crystal	symmetry	method	result
Au2N4TeSe	P1	HSE06+D3(BJ)	cell volume V 190.3 Å³; number of formula units Z 1; volume per atom 23.79 Å³
CaScHf3N5	R3m	DFT-r2SCAN	unit cell volume (hexagonal axes) 361.8 Å³; number of atoms in the cell 30
C2 N1 Nb4 Sn1	P-6m2	DFT-r2SCAN	unit-cell volume (Z = 1) 108.4 Å³
Cd2SSe	P4/nmm	DFT (LDA)	unit cell volume (8 atoms) 165.8 Å³
hcp Au	-	PET-OMAD-S (machine-learned potential)	unit cell volume 33.92 Å³; number of atoms in the cell 2; volume per atom 16.96 Å³
CdPt4PdSb (cadmium platinum palladium antimonide)	P4/mmm	DFT-PBEsol	conventional cell volume (Z = 1) 119.3 Å³; volume per atom 17.05 Å³
SmZnSb2 (samarium zinc antimonide)	P4/nmm	DFT-r2SCAN	unit-cell volume 202.1 Å³; number of formula units Z 2
LiTi3N4 (lithium titanium nitride)	Cmmm	DFT-r2SCAN	volume of the conventional unit cell (16 atoms) 148.3 Å³; volume per atom 9.270 Å³